Calculations on CaPdNpSe3 (P21/m, No. 11) with r2SCAN yield a states at the Fermi level per eV per atom of its element (Ca 3d) of 0.026, a states at the Fermi level per eV per atom of its element (Pd 4d) of 0.23, a states at the Fermi level per eV per atom of its element (Np 6d) of 0.040, a states at the Fermi level per eV per atom of its element (Np 5f) of 0.75 and a states at the Fermi level per eV per atom of its element (Se 4p) of 0.11.
With r²SCAN+rVV10 with HSE06 band edges, we obtain for the Im-3m Ta(100)/P21/c Ag2SiS3(001) interface (remark: this method failed a lab check: a barrier's change between two metals on one substrate) an electron barrier of 1.04 eV and a hole barrier of 1.46 eV.
Calculations on amorphous Si-Zn-O (cation ratio Si:Zn = 65:35) with r²SCAN+rVV10 (remark: a learned potential made the glass; this method failed its lab check; its conductivities tend to be low) yield a Allen-Feldman thermal conductivity (100 K) of 0.403 W/(m K), a Allen-Feldman thermal conductivity (150 K) of 0.533 W/(m K), a Allen-Feldman thermal conductivity (200 K) of 0.622 W/(m K), a Allen-Feldman thermal conductivity (250 K) of 0.685 W/(m K), a Allen-Feldman thermal conductivity (400 K) of 0.797 W/(m K) and a Allen-Feldman thermal conductivity (500 K) of 0.838 W/(m K).
Calculations on CeFeBr6 (P-31m, No. 162) with r²SCAN+U+rVV10 yield a calculated band gap of 1.19 eV.
With r²SCAN+rVV10, we obtain for Bi4Po3Se3 (Cm, No. 8) a states at Fermi level with spin-orbit coupling of 0.04 per eV per atom.
Calculations on Cu4As7TeO24 (C2, No. 5) with r2SCAN yield a shear modulus of 44 GPa and a Young's modulus of 121 GPa.
Calculations on the (110) surface of MgIn3 (Pm-3m) (ending in half a plane of MgIn over 2 In) with r2SCAN yield a tensile surface stress averaged over directions of 0.5 N/m.
Calculations on Ca3NbPd12 (P4/mmm, No. 123) with r2SCAN yield an absorption of a small sphere in water (400 to 700 nm) of 14 μm²/μm³ and an absorption of a small sphere in water (700 to 1350 nm) of 4.3 μm²/μm³.
With r²SCAN+rVV10, we obtain for Pm-3m ScAl3(100)/Pnma BaCu2S2(100) (remark: this method failed a lab check: work of separation) a work of separation of 2.16 J/m².
With r2SCAN, we obtain for HfPtAl (P-62m) a nearest neighbours (Pt–Al) of 2.58 Å and a nearest neighbours (Hf–Pt) of 2.80 Å.
Calculations on Ca2Pt5Be4 (Fmmm, No. 69) with r2SCAN yield a states at the Fermi level of 0.24 per eV per atom.
Calculations on Rb2NaNbOF5 (I4mm, No. 107) with r2SCAN yield an energy above hull of 5 meV/atom, a cohesive energy of 4.71 eV/atom and a density of 4.11 g/cm³.
Calculations on Cs3Ca2CuCl9 (C2/m, No. 12) with r²SCAN+rVV10 shifted to the HSE06 gap yield a refractive index at long wavelengths of 1.70, an electronic permittivity of 2.87, a refractive index at 589 nm of 1.73, a birefringence at long wavelengths of 0.026, a birefringence at 589 nm of 0.032 and an onset of direct absorption at 1 per μm of 2.75 eV.
With r2SCAN, we obtain for bismuth vanadium tetraoxide (C2, No. 5) an energy of formation of -2.06 eV per atom.
With r²SCAN shifted to the HSE06 gap, we obtain for RbScSiO4 (P21/m, No. 11) a refractive index at 589 nm (along b) of 1.69, a refractive index at 589 nm (at 31° from c) of 1.69 and a refractive index at 589 nm (at 12° from a) of 1.75.
Calculations on RbTbSnBr6 (P312, No. 149) with r²SCAN+rVV10 shifted to the HSE06 gap yield a refractive index at 589 nm (across c) of 2.00 and a refractive index at 589 nm (along c) of 1.93.